Calculated properties

formula  symmetry  functional  min. optical phonon freq. [cm-1]
monoclinic Mg$_{4}$Fe$_{3}$GaO$_{4}$(BO$_{3}$)$_{4}$  Pm  r²SCAN+U  97